Computed values

compound & symmetry & functional & volume of the unit cell [Å³] & number of formula units Z \\
\hline
Rh2HfIn & P4/mmm & DFT-r2SCAN & 67.36 & 1 \\